formula; symmetry; method; result
Ru3Co2Ni; P-3m1, No. 164; SevenNet-0 (machine-learned potential); "unit cell volume (Z = 1) 72.64 Å³; volume per atom 12.11 Å³"
SrZrO2Te; P4mm, No. 99; SevenNet-l3i5 (machine-learned potential); "unit cell volume (5 atoms) 111.2 Å³; volume per atom 22.24 Å³"
Cs4Au2Cu2TeSe2S; P1, No. 1; hybrid DFT (HSE06); "unit cell volume 483.0 Å³; number of atoms in the cell 12"
vanadium(III) oxide; R-3m, No. 166; PET-MAD-S 1.6 (machine-learned potential); "unit cell volume (hexagonal axes) 276.0 Å³; number of formula units Z 3"
Cs2LiOCl; P4/mmm; DFT (LDA); "unit cell volume 126.5 Å³; number of formula units Z 1; volume per atom 25.29 Å³"
CoNi; R-3m, No. 166; MEAM (force field); "unit cell volume (hexagonal axes) 65.99 Å³; number of formula units Z 3; volume per atom 11.00 Å³"
TaPtCu2; Pmmn, No. 59; SevenNet-l3i5 (machine-learned potential); "unit cell volume 114.5 Å³; number of formula units Z 2"
La3CoSn; Pm-3m; hybrid DFT (HSE06); unit cell volume (5 atoms) 147.0 Å³
WNbSeTe3; P3m1; rev-vdW-DF2; "unit cell volume (Z = 2) 299.0 Å³; volume per atom 24.91 Å³"
CdZnO2; R3m; DFT-PBEsol; "unit cell volume (hexagonal axes) 165.4 Å³; number of formula units Z 3"
Sn2Si4GeC; Pm; PET-OMat-S (machine-learned potential); "unit cell volume (Z = 1) 170.5 Å³; volume per atom 21.32 Å³"
ReTe2; P63/mmc; rev-vdW-DF2; "unit cell volume 156.2 Å³; number of formula units Z 2"